Calculated properties

At the r2SCAN level, a random alloy of V0.5Nb1.5GaC [P63/mmc] shows a mean nearest-neighbor V–C bond distance of 2.06 Å and a mean nearest-neighbor Nb–C bond distance of 2.17 Å.